First-principles data

| crystal | space group | functional | result |
|---|---|---|---|
| AuY₂Zn₃ | No. 99 | HSE12 | conventional cell volume (Z = 1) 122.8 Å³ |
| Ba3NiRu2Ir3Sb6 | F222 | PET-OMat-S (machine-learned potential) | volume of the unit cell (Z = 4) 1512 Å³ |
| NaLiTa2O6 | R3 | PBEsol | cell volume (hexagonal axes) 341.2 Å³; number of atoms in the cell 30 |
| C₆Nb₅Sc | No. 12 | r2SCAN | unit-cell volume (24 atoms) 272.6 Å³ |
| BaIr2O6 | P-31m | r2SCAN | conventional cell volume (Z = 1) 135.9 Å³ |
| CdMgO₆Sn₂ | No. 6 | HSE06 | volume of the unit cell 141.1 Å³; number of formula units Z 1; volume per atom 14.11 Å³ |
| CdO₆Si₂Zn | No. 146 | PBEsol | volume of the conventional unit cell (hexagonal axes, 30 atoms) 293.4 Å³; volume per atom 9.780 Å³ |
| orthorhombic GeS2 | Fdd2 | PBEsol | conventional cell volume 1876 Å³; number of atoms in the cell 72 |
| Y2ScZn3 | P4/mmm | PBEsol | unit cell volume 123.1 Å³; number of formula units Z 1 |
| AuTePSe | R3m | r2SCAN | cell volume V (hexagonal axes) 321.9 Å³; number of formula units Z 3 |
| GaAlN2 | I-42d | r2SCAN+rVV10 | unit cell volume 173.4 Å³; number of formula units Z 4; volume per atom 10.84 Å³ |
| PdRuSc₂ | No. 225 | r2SCAN+SOC | unit-cell volume 270.2 Å³; number of atoms in the cell 16 |
| K2ScCrO4 | R-3m | r2SCAN+U | volume of the conventional unit cell (hexagonal axes) 308.2 Å³; number of formula units Z 3 |
| Cu₃IrMg₂ | No. 166 | PBEsol | volume of the conventional unit cell (hexagonal axes) 258.1 Å³; number of atoms in the cell 18 |
| Bi2GeS4 | R-3m | HSE06+D3 | unit cell volume (hexagonal axes) 485.5 Å³; number of atoms in the cell 21 |
| Cl₆CuScTl₂ | No. 146 | r2SCAN+rVV10 | unit-cell volume (hexagonal axes) 756.0 Å³; number of formula units Z 3 |
| Sr4Se3 | R-3m | r2SCAN | unit-cell volume (hexagonal axes, 21 atoms) 732.3 Å³ |
| HfMg₃Sc₆Ti₂ | No. 65 | HSE06 | conventional cell volume (24 atoms) 543.8 Å³ |
| ScSi₃Zr | No. 59 | r2SCAN | conventional cell volume 172.6 Å³; number of atoms in the cell 10 |
| BaCa2Zn | P4/mmm | vdW-DF-cx | volume of the unit cell 141.5 Å³; number of atoms in the cell 4 |
| FeMnRhSi | No. 216 | r2SCAN | volume of the unit cell (Z = 4) 195.2 Å³ |
| MoN₃W₂ | No. 187 | PBE | unit cell volume 61.56 Å³; number of formula units Z 1 |
| CoMnO₂ | No. 33 | r2SCAN+U | volume of the unit cell (Z = 4) 201.8 Å³ |
| AgAuIn | No. 216 | LDA | volume of the unit cell 250.3 Å³; number of atoms in the cell 12 |